Q: What does r²SCAN give for rhombohedral calcium molybdenum sulfide CaMo6S8 (space group #148)?
A: The magnetic moment is 0.00 μB/formula unit.

Q: What does r²SCAN give for trigonal Na-Ca compound NaCa2 (space group #164) (remark: the magnetic order is undecided)?
A: The magnetic moment is 0.14 μB/formula unit.

Q: What does GGA-PBEsol give for rhombohedral lanthanum nickel titanium oxide La2NiTiO6 (space group #148) (remark: not the ground state)?
A: The magnetic moment is 2.0 μB/formula unit.

Q: What does r2SCAN+U give for triclinic NiFe3Cr2(PO4)6 (space group #1)?
A: The magnetic moment is 0.00 μB/formula unit.

Task: estimate the r2SCAN+D4 result for CuNbCl6 (space group P1).
Answer: magnetic moment 0.00 μB/formula unit

Task: estimate the HSE06+D3 result for trigonal Cd9(OH)2I2Cl4F10 (space group #164).
Answer: magnetic moment 0.00 μB/formula unit

Task: estimate the r²SCAN result for tetragonal CaCo2B2O6 (space group #108).
Answer: magnetic moment 0.07 μB/formula unit

Task: estimate the r²SCAN result for Fe5Co4 (space group I4/mmm).
Answer: magnetic moment 21.49 μB/formula unit

Task: estimate the r²SCAN result for tetragonal LiY(CO3)2 (space group #122).
Answer: magnetic moment 0.00 μB/formula unit

Q: What does r2SCAN+rVV10 give for rhombohedral Bi3SbTe6 (space group #160)?
A: The magnetic moment is 0.00 μB/formula unit.

Task: estimate the rev-vdW-DF2 result for monoclinic silver gold bromide AgAuBr4 (space group #14).
Answer: magnetic moment 0.00 μB/formula unit

Task: estimate the HSEsol result for tetragonal cesium mercury palladium iodide Cs2HgPdI6 (space group #139).
Answer: magnetic moment 0.00 μB/formula unit

Q: What does r²SCAN give for cubic plutonium hexaboride (PuB6) (space group #221)?
A: The magnetic moment is 0.00 μB/formula unit.

Q: What does r2SCAN+rVV10 give for monoclinic Co-Ni-Pt compound Co8Ni2Pt (space group #12) (remark: another spin order may be lower)?
A: The magnetic moment is 16.70 μB/formula unit.

Q: What does r2SCAN+rVV10 give for monoclinic PtGa15Ge4Sb8Te4 (space group #8)?
A: The magnetic moment is 0.00 μB/formula unit.

Q: What does MS0 give for UPtIn (space group P-62m) (remark: other calculations of this phase find no net moment)?
A: The magnetic moment is 2.41 μB/formula unit.

Task: estimate the r2SCAN+rVV10 result for hexagonal GaAl2BC3 (space group #186).
Answer: magnetic moment 0.00 μB/formula unit

Task: estimate the r2SCAN+rVV10 result for monoclinic bismuth diselenide (BiSe2) (space group #12).
Answer: magnetic moment 0.00 μB/formula unit

Task: estimate the r2SCAN+rVV10 result for orthorhombic niobium molybdenum indium boride NbMoInB2 (space group #59).
Answer: magnetic moment 0.00 μB/formula unit

Task: estimate the r²SCAN result for rhombohedral nickel palladium platinum telluride Ni2PdPtTe6 (space group #146).
Answer: magnetic moment 0.02 μB/formula unit

Q: What does r²SCAN give for rhombohedral LaCd2SbO6 (space group #146)?
A: The magnetic moment is 0.00 μB/formula unit.

Q: What does PBEsol+SOC give for Li2InNiF8 (space group Cmmm) (remark: another spin order may be lower)?
A: The magnetic moment is 1.00 μB/formula unit.

Q: What does r²SCAN give for tetragonal Ca-Y-Ni-Ga compound CaYNiGa3 (space group #119)?
A: The magnetic moment is 0.00 μB/formula unit.

Q: What does r²SCAN give for tetragonal Al5Sb2As3 (space group #119)?
A: The magnetic moment is 0.00 μB/formula unit.